CoFeGaV (F-43m)
functional: TASK
remark: doubtful
magnetic moment: 0.5 μB per atom

Co3PTa2 (P63/mmc)
functional: r2SCAN
states at the Fermi level: 0.71 per eV per atom

CdMgS2 (R3m)
functional: PBEsol
volume: 24 Å³ per atom

O3RuSr (C2/m)
functional: r2SCAN
elastic constant (C46): 0.4 GPa

Sc2IrPt (P4/mmm), (001) surface, ending in half a plane of Pt over Sc
functional: r2SCAN
outer atoms move out from slab middle (Pt): -0.22 Å

CaRh4Ga2Si (R-3m)
functional: r2SCAN
interband ε2 (3 eV): 13
interband ε2 (5 eV): 6.3

C2CsInO6 (R-3)
functional: r2SCAN shifted to the HSE06 gap
onset of direct absorption at 1 per μm: 6.02 eV
theoretical onset above band gap: 0.73 eV
onset of direct absorption at 10 per μm: 6.56 eV
direct absorption at 589 nm: 0.00 per μm
efficiency of an ideal solar cell 0.5 μm thick by direct absorption: 0.0 %

Bi10O24Se3 (C2), nitrogen dopant on an oxygen site, 4c position, (x, y, z) = (0.17, 0.74, 0.97), μi fixed by equilibrium with the crystal's decomposition products
functional: r2SCAN with HSE06 band edges
formation energy with Fermi level at valence band top (charge +1): 3.61 eV
formation energy with Fermi level at valence band top (charge 0): 4.71 eV
formation energy with Fermi level at valence band top (charge -1): 5.95 eV

BaMgB2O5 (C2)
functional: r2SCAN
energy above hull: 25 meV/atom
cohesive energy: 6.28 eV/atom
density: 3.70 g/cm³

Ni2Ga3 (P-3m1), (10-10) surface, ending in NiGa over NiGa
functional: r2SCAN
work function: 4.5 eV

glassy Ag0.21Sb0.07S0.72
functional: r2SCAN+rVV10
remark: a learned potential made the glass; this method failed its lab check; its conductivities tend to be low
Allen-Feldman thermal conductivity at 300 K: 0.202 W/(m K)
thermal diffusivity at 300 K: 0.123 mm²/s

TaFe4Si (P63mc)
functional: r2SCAN
density: 9.57 g/cm³
energy above competing phases: 9 meV/atom
cohesive energy: 5.48 eV/atom
states at Fermi level: 0.34 per eV per atom